{"formula": "CoIr3", "sg": "Pm-3m", "xc": "DFT-r2SCAN", "unit cell volume (4 atoms) [Å³]": 54.16}
{"formula": "NiAgRu2", "sg": "P4mm", "xc": "SevenNet-0 (machine-learned potential)", "unit cell volume (Z = 1) [Å³]": 56.49}
{"formula": "PdP2S6", "sg": "Pmna", "xc": "vdW-DF2", "unit cell volume (Z = 2) [Å³]": 437.2}
{"formula": "RhNiZn2", "sg": "P4/mmm", "xc": "DFT-HSE06", "cell volume (Z = 1) [Å³]": 50.71}
{"formula": "Zr3VNi8Ga4", "sg": "Pm-3m", "xc": "DFT-PBEsol", "conventional cell volume [Å³]": 212.7, "number of formula units Z": 1, "volume per atom [Å³]": 13.29}
{"formula": "KSi(CN2)N", "sg": "Pca2_1", "xc": "DFT-r2SCAN", "unit cell volume [Å³]": 347.5, "number of formula units Z": 4}
{"formula": "Bi4Ge3O12", "sg": "I-43d", "xc": "LAK", "cell volume [Å³]": 1218, "number of atoms in the cell": 76}
{"formula": "GeSbTe3", "sg": "P2_1/m", "xc": "SCAN+rVV10", "unit cell volume (10 atoms) [Å³]": 298.7}
{"formula": "Mg3Ir", "sg": "P6_3/mmc", "xc": "DFT-r2SCAN", "unit-cell volume [Å³]": 147.2, "number of formula units Z": 2}
{"formula": "Ga4O", "sg": "P-43m", "xc": "DFT (LDA)", "unit cell volume [Å³]": 81.86, "number of formula units Z": 1, "volume per atom [Å³]": 16.37}
{"formula": "Cs5Rb19Te12", "sg": "P-62m", "xc": "DFT-PBEsol", "unit cell volume [Å³]": 1722, "number of atoms in the cell": 36, "volume per atom [Å³]": 47.84}
{"formula": "Zr5Sn2C3", "sg": "R-3m", "xc": "DFT-PBEsol", "unit cell volume (hexagonal axes) [Å³]": 499.0, "number of formula units Z": 3}
{"formula": "La6PtSe5", "sg": "C2/m", "xc": "DFT-r2SCAN", "cell volume V (Z = 2) [Å³]": 687.3, "volume per atom [Å³]": 28.64}
{"formula": "ZrSn2Te6", "sg": "C2/m", "xc": "BEEF-vdW", "remark": "doubtful: it relaxed to a cell whose proportions differ from the given one's by over 8%", "cell volume V [Å³]": 618.2, "number of atoms in the cell": 18, "volume per atom [Å³]": 34.35}
{"formula": "SiGe2", "sg": "P-3m1", "xc": "DFT-PBEsol", "volume of the conventional unit cell [Å³]": 130.7, "number of formula units Z": 2}
{"formula": "NdB6", "sg": "Pm-3m", "xc": "HSE06+D3", "volume of the unit cell (Z = 1) [Å³]": 68.11}
{"formula": "Fe2Co2Ni5", "sg": "C2/m", "xc": "MEAM (force field)", "cell volume V [Å³]": 202.1, "number of formula units Z": 2, "volume per atom [Å³]": 11.23}
{"formula": "GaSb", "xc": "DFT-r2SCAN", "unit cell volume [Å³]": 231.0, "number of atoms in the cell": 8}
{"formula": "Ta2ZnSi", "sg": "Pmmm", "xc": "AM05", "cell volume [Å³]": 60.92, "number of formula units Z": 1}
{"formula": "RuCoNi2Si8", "sg": "R-3m", "xc": "DFT-r2SCAN", "unit cell volume (hexagonal axes) [Å³]": 477.2, "number of atoms in the cell": 36, "volume per atom [Å³]": 13.26}
{"formula": "GaAlO3", "sg": "R32", "xc": "MS1", "volume of the conventional unit cell (hexagonal axes) [Å³]": 274.5, "number of formula units Z": 6}
{"formula": "Sr2Cu2SiGe", "sg": "P-6m2", "xc": "PBEsol+U", "unit cell volume [Å³]": 135.0, "number of formula units Z": 1}
{"formula": "Mg4Ta3W2Au5", "sg": "P4/mmm", "xc": "DFT-r2SCAN", "cell volume (Z = 1) [Å³]": 243.9}
{"formula": "Yb4Sb2S", "sg": "I-42d", "xc": "DFT-r2SCAN", "cell volume V (Z = 4) [Å³]": 750.7}
{"formula": "Sc2SbAsS6", "sg": "Pm", "xc": "r2SCAN+D3(BJ)", "unit cell volume [Å³]": 222.6, "number of formula units Z": 1}
{"formula": "rock-salt ScN", "sg": "Fm-3m", "xc": "DFT-PBE", "unit-cell volume (8 atoms) [Å³]": 91.89}
{"formula": "HfSnS4", "sg": "P2/m", "xc": "rVV10", "unit cell volume (6 atoms) [Å³]": 140.1, "volume per atom [Å³]": 23.35}
{"formula": "Mn2FeNi9", "sg": "Cmmm", "xc": "MEAM (force field)", "conventional cell volume (Z = 2) [Å³]": 270.7}
{"formula": "YSb2", "sg": "P4/nmm", "xc": "DFT-HSE06", "volume of the conventional unit cell [Å³]": 163.8, "number of atoms in the cell": 6}
{"formula": "YScAs2", "sg": "R-3m", "xc": "DFT-r2SCAN", "volume of the unit cell (hexagonal axes, 12 atoms) [Å³]": 270.8, "volume per atom [Å³]": 22.57}
{"formula": "cubic K3Bi", "sg": "Fm-3m", "xc": "WC", "unit cell volume (16 atoms) [Å³]": 618.1}
{"formula": "Ga2C2ON4", "sg": "P1", "xc": "r2SCAN+rVV10", "conventional cell volume [Å³]": 1047, "number of atoms in the cell": 72}